DFT results

Ba3InGa [C2/m] | DFT (r2SCAN) | volume: 43 Å³ per atom